Task: estimate the r²SCAN+rVV10 result for NaB6C6N12H30I in R-3.
Answer: elastic tensor component C15 0.0 GPa

Task: estimate the r²SCAN+rVV10 result for GaLa5Te4 in I4/m, no. 87.
Answer: shear modulus G 30.2 GPa, Young's modulus (Y) 77.0 GPa, Poisson's ratio 0.28, ρ_calc 6.33 g/cm^3, hydrostatic bulk modulus 57.1 GPa and Ranganathan–Ostoja-Starzewski anisotropy index 2.5

Task: estimate the DD-RSH-CAM result for an O-site vacancy (VO) in ZrK2Ge2O7 in C2/c, no. 15 (site 4e at 0 0.14 0.25).
Answer: trap level Et − Ev (2+/0) 4.27 eV and trap depth Ec − Et (2+/0) 3.69 eV

Q: What does r²SCAN give for NbSn2 in Fddd (+0.8% biaxial strain in the (001) plane)?
A: The largest Sn–ligand distance in the first coordination shell is 3.685 angstrom and the lattice strain Δd/d0 of the (001) planes is -0.543 %.

Task: estimate the optB86b-vdW result for VCo3 in P63/mmc.
Answer: net magnetic moment μ 0.0 μB per atom

Q: What does r²SCAN+U give for orthorhombic YMnO3 in Pnma?
A: The B/G is 2.20, the speed of longitudinal sound waves is 7.03 km s⁻¹, the vt is 3.74 km s⁻¹, the mean acoustic wave velocity is 4.18 km s⁻¹, the characteristic Debye temperature Θ is 553 K and the theoretical minimum κL is 1.6 W/m·K.

Q: What does r²SCAN give for IrCr2B2 in Cmcm, no. 63?
A: The 3d-projected electron count per Cr site in the occupied bands is 5.1, the EF-referenced center of mass of the occupied Cr 3d partial DOS is -2.64 eV, the 5d-projected electron count per Ir site in the occupied bands is 7.8, the EF-referenced center of mass of the occupied Ir 5d partial DOS is -4.23 eV, the 2p-projected electron count per B site in the occupied bands is 2.6 and the EF-referenced center of mass of the occupied B 2p partial DOS is -5.37 eV.

Task: estimate the r²SCAN result for AlCr5V6 in Immm, no. 71.
Answer: shear modulus G 59.3 GPa, Young's modulus (Y) 154 GPa, Poisson's ratio 0.30, ρ_calc 6.35 g/cm^3, hydrostatic bulk modulus 126 GPa and Ranganathan–Ostoja-Starzewski anisotropy index 0.35

Task: estimate the r²SCAN result for ZnCu2NiLa in Imm2, no. 44.
Answer: lightness in the CIE L*a*b* color space 81, a* (CIELAB colour) 0.00, CIELAB b* 1 and chroma C* 1

Task: estimate the r²SCAN result for a (100)-oriented surface of PdGdKO3 in C2/m, no. 12 (12.5 Å film) (remark: doubtful: it includes the strain energy of another functional's geometry).
Answer: surface energy σ 0.7 J/m2

Task: estimate the HSE result for the nitrogen 1s core state in Lu2C3N6 in R-3c, no. 167.
Answer: binding energy below the valence band edge 395.22 eV

Q: What does GGA-PBEsol give for PbCaAgNaCl6 in R3, no. 146?
A: The elastic constant C44 is 9.56 GPa, the highest Γ-point phonon frequency of the simulation cell is 228.8 1/cm, the mixing energy relative to Na2CaPbCl6 and Ag2CaPbCl6 in the R3 structure is 2.423 meV/atom, the Poisson's ratio (Voigt–Reuss–Hill average) is 0.387, the isotropic aggregate VP is 3.321 km s⁻¹ and the S-wave velocity of the polycrystalline material is 1.425 km s⁻¹.

Task: estimate the r²SCAN result for MoP2 in Cmc21.
Answer: plasma frequency ωp 2.1 eV, r.m.s. band velocity at the Fermi level 0.38 ×10⁶ m/s, density of states at the Fermi level for both spins 0.17 per eV per atom, electron–phonon coupling constant λ 0.18, transport electron-phonon coupling constant 0.17 and phonon energy ħω where cumulative λtr(ω) reaches λtr/2 33 meV

Q: What does r²SCAN+U+rVV10 give for W4PCl11 in P1?
A: The distance to the convex hull is 94 meV/atom and the ρ_calc is 4.82 g/cm^3.

Q: What does r²SCAN+rVV10 give for AcY2Tl3Te6 in C2/m, no. 12?
A: The Vzz at the Y nucleus is 0.49 ×10²¹ V/m², the Y-site field-gradient asymmetry parameter is 0.87, the Vzz at the Ac nucleus is 5.21 ×10²¹ V/m² and the Ac-site field-gradient asymmetry parameter is 0.53.

Task: estimate the HSE06+D3 result for Ga12OS11 in P321, no. 150.
Answer: computed VBM–CBM gap 2.0 eV

Task: estimate the r²SCAN+rVV10 result for AgSnSb2Te4 in P2/m.
Answer: lightness in the CIE L*a*b* color space 89, a* (CIELAB colour) 0.00, CIELAB b* -2 and chroma C* 2

Task: estimate the GGA-PBEsol result for Al2TiN3 in Cmmm (on the lattice of Sc2TiN3).
Answer: bulk modulus 116 GPa

Q: What does r²SCAN give for Pt3Ta2S8 in Pbam, no. 55 (at 300 K)?
A: The ω at 50% κph accumulation is 51 1/cm and the ω at 90% κph accumulation is 123 1/cm.

Task: estimate the r²SCAN+rVV10 result for GaNH2 in P3m1, no. 156.
Answer: basal-plane hole effective mass 0.79 m_0

Task: estimate the r²SCAN+rVV10 result for AgMoAsS in R3m, no. 160.
Answer: net magnetic moment μ 0.0 μB per atom

Q: What does HSE06 with spin–orbit coupling give for p-type conduction in Bi4Pd4Zr3 in I-42m, no. 121?
A: The Seebeck coefficient S at T = 300 K and doping concentration 1e+18 cm⁻³ is 546 μV/K, the Seebeck coefficient S at T = 300 K and doping concentration 1e+19 cm⁻³ is 350 μV/K, the Seebeck coefficient S at T = 300 K and doping concentration 1e+20 cm⁻³ is 168 μV/K and the Seebeck coefficient S at T = 300 K and doping concentration 1e+21 cm⁻³ is 65 μV/K.

Q: What does r²SCAN give for Zn2Ru in I41/amd, no. 141?
A: The 4d-projected electron count per Ru site in the occupied bands is 7.9, the EF-referenced center of mass of the occupied Ru 4d partial DOS is -2.33 eV, the 3d-projected electron count per Zn site in the occupied bands is 10 and the EF-referenced center of mass of the occupied Zn 3d partial DOS is -7.51 eV.

Q: What does r²SCAN give for IrAlCaO6 in P-31c, no. 163?
A: The net magnetic moment μ is 0.0 μB per atom.

Q: What does r²SCAN give for a (11-20)-oriented surface of PdNaO6I in P312, no. 149 (10.3 Å film)?
A: The E_vac − E_CBM is 6.4 eV.

Q: What does r²SCAN+DMFT at 600 K give for RuNaO2 in Fd-3m, no. 227 (double counting: following, bands: r2scan, kelvin: 600)?
A: The relative change in ρ at one-tenth of the assumed scattering rate is 4 % and the κe(600 K) from paramagnetic DMFT is 0.7 W/m·K.

Q: What does r²SCAN give for YMnNi4 in F-43m?
A: The average volume per atom is 14 Å³ per atom.

Q: What does r²SCAN give for TbK3Si2O7 in P63/mcm, no. 193?
A: The shear modulus G is 49.6 GPa, the Young's modulus (Y) is 127 GPa, the Poisson's ratio is 0.28, the ρ_calc is 3.63 g/cm^3, the hydrostatic bulk modulus is 96.0 GPa and the Ranganathan–Ostoja-Starzewski anisotropy index is 0.03.

Q: What does r²SCAN give for AlGa4Sb2As3 in R3m, no. 160?
A: The lowest zone-center optical phonon frequency (negative if imaginary) is 40.35 1/cm, the lattice thermal conductivity at 300 K, averaged over x, y and z is 22.16 W/m·K, the phonon thermal conductivity κph in the plane normal to c at 300 K is 25.02 W/m·K, the lattice contribution to the c-axis thermal conductivity at 300 K is 16.43 W/m·K and the mean phonon thermal conductivity κph at 300 K, excluding phonon-isotope scattering is 22.64 W/m·K.

Task: estimate the r²SCAN+rVV10 shifted to the HSE06 gap result for CdClF in R-3m, no. 166.
Answer: direct absorption edge (α = 1 μm⁻¹) 4.63 eV, computed blueshift of the absorption onset from the bandgap 0.06 eV, direct absorption edge (α = 10 μm⁻¹) 5.99 eV, α at 589 nm (direct transitions only) 0.00 per μm and ideal solar conversion efficiency of a 0.5 micron thick PV cell without phonon-assisted absorption 0.0 %

Q: What does r²SCAN give for SrCaCu(PO4)2 in P-1?
A: The nearest-neighbour bond length d(P–O) is 1.51 angstrom, the nearest-neighbour bond length d(Cu–O) is 1.92 angstrom, the nearest-neighbour bond length d(Ca–O) is 2.27 angstrom and the nearest-neighbour bond length d(Sr–O) is 2.50 angstrom.

Task: estimate the r²SCAN result for SrBa7O8 in P-6m2, no. 187.
Answer: average volume per atom 20 Å³ per atom